{"formula": "Sr3TcN3", "sg": "R-3", "xc": "r²SCAN", "plasma energy [eV]": 0.68, "r.m.s. Fermi speed [×10⁵ m/s]": 1.80, "ρ_0 × λ [×10⁻¹⁶ Ω m²]": 200, "lowest free-carrier plasma energy [eV]": 0.68, "largest intraband plasma frequency [eV]": 0.69, "best-axis ρλ [×10⁻¹⁶ Ω m²]": 197}
{"formula": "orthorhombic Fr2PoS2", "sg": "Cmc2_1", "xc": "r2SCAN+rVV10", "avg. Bader charge (Fr) [e]": 0.78, "avg. Bader charge (Po) [e]": 0.48, "avg. Bader charge (S) [e]": -1.02}
{"formula": "RaCu3O4", "sg": "Cmmm", "xc": "r²SCAN", "abs(m_spin) on Cu (SOC) [μB]": 0.54}
{"formula": "tetragonal CuAlGeS4", "sg": "I-4", "xc": "r²SCAN", "elastic constant C11 [GPa]": 74.4, "elastic constant C12 [GPa]": 28.0, "elastic constant C13 [GPa]": 44.7, "elastic constant C33 [GPa]": 85.0, "elastic constant C44 [GPa]": 45.3, "elastic constant C66 [GPa]": 36.7}
{"formula": "monoclinic LaMo2O6", "sg": "P2_1", "xc": "r2SCAN+U with independent particles and r2SCAN+U's gap, where absorption reaches 1 per μm", "remark": "by direct transitions alone, 0.05 eV above the indirect gap", "absorption onset (α = 1 μm⁻¹) [eV]": 1.59}
{"formula": "Mg8Te3Se5", "sg": "Cm", "xc": "HSE06", "calculated electronic band gap [eV]": 2.61}
{"formula": "tetragonal LaY2Cu2", "sg": "P4/mbm", "xc": "r²SCAN", "R(450 nm) [%]": 50, "R(550 nm) [%]": 64, "R(633 nm) [%]": 67, "R(650 nm) [%]": 69}
{"formula": "tetragonal FeRhSe2", "sg": "P-4m2", "xc": "r2SCAN+rVV10", "Fe 3d PDOS at E_F (states/eV/Fe atom)": 0.30, "Rh 4d PDOS at E_F (states/eV/Rh atom)": 0.58, "Se 4p PDOS at E_F (states/eV/Se atom)": 0.25}
{"formula": "cubic BN (boron nitride)", "sg": "F-43m", "case": "S–C complex (S_N–C_B)", "xc": "HSE06", "remark": "C_B–S_N can rearrange into a lower defect; shallow levels aren't counted", "max. stable charge state [e]": 2}
{"formula": "orthorhombic K2HfSeS2", "sg": "Cmcm", "xc": "r2SCAN+rVV10", "energy separation ΔE to the next valence band [eV]": 0.35}
{"formula": "TiV2Ir", "sg": "P42/mmc", "xc": "PBEsol", "stiffness matrix element C33 [GPa]": 372.6, "stiffness matrix element C44 [GPa]": 91.21, "polycrystalline Poisson's ratio ν (Hill average)": 0.305, "polycrystalline P-wave velocity [km/s]": 6.002, "shear sound speed (polycrystalline) [km/s]": 3.182, "Debye characteristic temperature from elastic data [K]": 441.2}
{"formula": "monoclinic NiPt5Cu4Ga2", "sg": "C2/m", "case": "under 8 GPa", "xc": "r²SCAN", "lowest zone-center optical phonon frequency (negative if imaginary) [1/cm]": 32.37}